{"formula": "Al2Ag5Sr", "sg": "Immm", "xc": "r²SCAN", "elastic constant (C44) [GPa]": 12.5, "elastic constant (C55) [GPa]": 34.9, "elastic constant (C66) [GPa]": 23.5}
{"formula": "In2SSe2", "sg": "R3m", "case": "on the lattice of Sb2SSe2", "xc": "optB88-vdW", "calculated band gap [eV]": 0.30}